Calculated properties

With vdW-DF3-opt1, we obtain for LiBiTi2O6 [P4mm] a cell volume (Z = 1) of 124.0 Å³.

With GFN1-xTB (tight binding), we obtain for In5P2As2Sb [Cm, no. 8] a cell volume of 568.7 Å³ and a number of atoms in the cell of 20.

With r2SCAN, we obtain for Ni3CdO7 [R-3, no. 148] a cell volume (hexagonal axes, 66 atoms) of 744.2 Å³ and a volume per atom of 11.28 Å³.

Calculations on xenon [P6_3/mmc, no. 194] with rVV10 yield a cell volume (2 atoms) of 108.7 Å³ and a volume per atom of 54.36 Å³.

Calculations on Nb3WCN2 [Imm2, no. 44] with PBEsol yield a cell volume (Z = 2) of 162.2 Å³.

Calculations on iron diantimonide [Pnnm, no. 58] with r2SCAN+rVV10 yield a cell volume (6 atoms) of 123.6 Å³ and a volume per atom of 20.60 Å³.

Calculations on ZrSnO4 [I-4m2, no. 119] with PBEsol yield a cell volume of 168.9 Å³ and a number of atoms in the cell of 12.

Calculations on Cu2InGaO4 [P-3m1, no. 164] with PBEsol yield a cell volume (8 atoms) of 97.61 Å³.

Calculations on ReZn [R-3m, no. 166] with r2SCAN yield a cell volume (hexagonal axes, Z = 6) of 174.5 Å³.

Calculations on HfMo2O8 [C2/m] with optB86b-vdW yield a cell volume of 323.8 Å³, a number of atoms in the cell of 22 and a volume per atom of 14.72 Å³.

With HSE06, we obtain for SrV4O10 [P-1, no. 2] a cell volume (Z = 2) of 385.5 Å³ and a volume per atom of 12.85 Å³.

With HSE06, we obtain for Hf5Zn [P-62m, no. 189] a cell volume (Z = 1) of 128.9 Å³.